First-principles data

wurtzite aluminum nitride, V_Al-Be_Al complex; HSE06 (remark: Be_Al–v_Al(+2) can rearrange into a lower defect; the host may rearrange around Be_Al–v_Al(+2); Be_Al–v_Al can rearrange into a lower defect); net spin magnetic moment ms at defect charge +2 2 Bohr magnetons
zinc-blende GaAs (F-43m), As on Ga's site next to As on Ga's site; HSE06; net spin magnetic moment ms at defect charge +3 1 Bohr magnetons; net spin magnetic moment ms at defect charge +2 0 Bohr magnetons
monoclinic hafnium dioxide (P2₁/c), point defect Mg_Hf; HSE06 (remark: the host may rearrange around Mg_Hf(+2)); net spin magnetic moment ms at defect charge +2 2 Bohr magnetons
rutile SnO2 (P42/mnm), N on O's site next to Nb on Sn's site; HSE06; net spin magnetic moment ms at defect charge +1 1 Bohr magnetons; net spin magnetic moment ms at defect charge 0 0 Bohr magnetons
cubic boron nitride (BN) (F4̄3m), V_B-Mg_B complex; HSE06 (remark: Mg_B–v_B(0) can rearrange into a lower defect; Mg_B–v_B can rearrange into a lower defect); net spin magnetic moment ms at defect charge 0 2 Bohr magnetons
cubic boron arsenide (F4̄3m), Be_B-As_B complex; HSE06; net spin magnetic moment ms at defect charge +1 0 Bohr magnetons; net spin magnetic moment ms at defect charge 0 1 Bohr magnetons; net spin magnetic moment ms at defect charge -1 0 Bohr magnetons
4H-silicon carbide (P6₃mc), Ti_Si-Si_C complex; HSE06 (remark: another spin is within 0.1 eV); net spin magnetic moment ms at defect charge +3 1 Bohr magnetons
wurtzite GaN (P63mc), Be on Ga's site next to Mn on Ga's site; HSE06; net spin magnetic moment ms at defect charge +1 2 Bohr magnetons; net spin magnetic moment ms at defect charge 0 3 Bohr magnetons; net spin magnetic moment ms at defect charge -1 4 Bohr magnetons; net spin magnetic moment ms at defect charge -2 5 Bohr magnetons
beta-silicon nitride (P6₃/m), P_Si-Ge_Si complex; HSE06 (remark: Ge_Si–P_Si(-5) has rearranged away from the named sites; some electrons of Ge_Si–P_Si(-5) may be the host's own; Ge_Si–P_Si(-5) may not be converged); net spin magnetic moment ms at defect charge -5 0 Bohr magnetons
rhombohedral lanthanum aluminum oxide, Hᵢ-F_O complex; HSE06; net spin magnetic moment ms at defect charge +2 0 Bohr magnetons; net spin magnetic moment ms at defect charge 0 0 Bohr magnetons
zinc-blende ZnSe (F4̄3m), V_Zn-N_Se complex; HSE06 (remark: N_Se–v_Zn can rearrange into a lower defect); net spin magnetic moment ms at defect charge -2 1 Bohr magnetons; net spin magnetic moment ms at defect charge -3 0 Bohr magnetons
HfSiO4 (I41/amd), Al on Si's site next to a vacancy of O; HSE06 (remark: another spin is within 0.1 eV); net spin magnetic moment ms at defect charge -3 0 Bohr magnetons